formula, space group, method, remark, result
LiCoN, "Pnma, no. 62", r²SCAN, -, magnetization M 0.00 Bohr magnetons per atom
SrMg5As4, P2/m, the Wannier-Mott model (on r2SCAN's masses and permittivity), -, exciton Bohr radius (Wannier-Mott model) 24.2 angstrom; exciton binding energy in the hydrogenic Wannier model 0.040 eV
AlZrSe₃, "P2₁/c, no. 14", r²SCAN, -, heat of formation -1.26 eV atom⁻¹
In₂AlAs₃, "P3̄m1, no. 164", PET-OMAD-S (machine-learned potential), -, lowest optical-branch frequency at the BZ center (negative for an imaginary mode) 62.66 cm⁻¹
C17F4, P3m1, r2SCAN+rVV10, -, calculated bandgap 0.00 eV
CsCuHfTe₃, "Cmcm, no. 63", r2SCAN+rVV10, -, magnetization M 0.00 Bohr magnetons per atom
NiAs-type PtSb, "P6₃/mmc, no. 194", GGA-PBEsol, without LO-TO splitting, highest Γ-point phonon frequency 188 cm⁻¹
Na₂MoO₃S, "P2₁/m, no. 11", HSE, -, calculated bandgap 3.95 eV